TiSn4S2Se8 (P3m1) | HSEsol+SOC | computed widest band gap in the vicinity of the Fermi level 0.547 eV | computed electronic gap between occupied and empty levels 0.547 eV
Ta4AlW5 (P4/mmm) | r2SCAN meta-GGA | enthalpy of formation -0.04 eV/atom
ZrTi2Te (Cmcm) | r2SCAN meta-GGA | ⟨q_Bader⟩(Zr) 0.84 e | ⟨q_Bader⟩(Ti) 0.52 e | ⟨q_Bader⟩(Te) -1.88 e
rutile GeO2 (P42/mnm), Ga on Ge's site | PBE0 | acceptor ionization energy (0/-) 0.62 eV
Ta4Rh2C (Fd-3m) | r2SCAN meta-GGA | net magnetization 0.00 μB/atom
CuCN (copper(I) cyanide) (P6mm), constrained to the AuCN lattice | rVV10 | lowest optical phonon frequency at Γ (imaginary shown as negative) 228.2 cm^-1
ZrI2 (zirconium diiodide), neutral Zr monovacancy in a sheet, simulation box of 36 atoms | r2SCAN meta-GGA | total spin moment ms of the cell 2 Bohr magnetons | maximum site-projected spin moment 0.363 Bohr magnetons
AuHf4S8 (F-43m) | r2SCAN meta-GGA | 5d orbital population per Au atom (occupied states) 9.6 | occupied Au 5d band center relative to the Fermi level -4.37 eV | 5d orbital population per Hf atom (occupied states) 2.6 | 3p orbital population per S atom (occupied states) 4.6 | occupied S 3p band center relative to the Fermi level -4.39 eV
letovicite (N3H13S2O8) | r2SCAN+rVV10 | ⟨q_Bader⟩(N) -1.17 e | ⟨q_Bader⟩(H) 0.52 e | ⟨q_Bader⟩(S) 4.05 e | ⟨q_Bader⟩(O) -1.41 e
Ra3SeO6 (R-3) | r2SCAN meta-GGA | E above hull 11 meV per atom | atomisation energy per atom 4.50 eV/atom | ρ 8.38 g cm⁻³ | spin-orbit-corrected formation energy per atom -2.104 eV/atom
GeSiSe3 (C2/m), self-trapped hole | r2SCAN+rVV10 (remark: no self-trapped carrier was found) | self-trapping energy 0.00 eV
TiV2Ga (Cmcm) | r2SCAN meta-GGA | ρ 6.17 g cm⁻³
Y3AgSnSe7 (P6_3) | r2SCAN meta-GGA | mean Bader atomic volume of silver 19.4 Å3 | mean Bader atomic volume of yttrium 15.9 Å3 | mean Bader atomic volume of tin 18.4 Å3 | mean Bader atomic volume of selenium 30.2 Å3
NaLiBe3O4 (P-1) | r2SCAN meta-GGA | G-modulus 94 GPa | Young's modulus 232 GPa
ZrMnCo4ZnSn (P4/mmm) | r2SCAN meta-GGA | G-modulus 80 GPa | Young's modulus 199 GPa
CaTiSiO5 (C2/c) | revPBE+D3 | isotropic modulus of rigidity 67.4 GPa | Young's modulus (isotropic average) 172 GPa | polycrystalline Poisson's ratio ν 0.275 | elastic stiffness c11 202 GPa | elastic stiffness c12 74.7 GPa | elastic stiffness c13 60.5 GPa